DFT results

Compound	Symmetry	System	Functional	Result
praseodymium zinc manganese oxide (Pr2ZnMnO6)	C2/m	-	r2SCAN+U	magnitude of C_Q(Mn) 4.53 MHz; highest ν_NQR(Mn) 1.27 MHz
AuHf4SiC2	P-6m2	-	DFT (r2SCAN)	CIELAB lightness L* 74; CIE 1976 a* coordinate -5; yellowness (b*) 0.00; C*_ab 5
PrBa2SbO6	Fm-3m	valence-band holes	hybrid DFT (HSE06)	max. power factor/τ (T = 300 K) 34 ×10¹⁰ W/(m K² s); max. power factor/τ (T = 600 K) 60 ×10¹⁰ W/(m K² s); max. power factor/τ (T = 900 K) 73 ×10¹⁰ W/(m K² s)
Nb2SiTe4	P-1	-	r2SCAN+rVV10	C24 2.2 GPa; C25 1.3 GPa; C26 0.5 GPa; C34 26.8 GPa; C35 -1.8 GPa; C36 2.2 GPa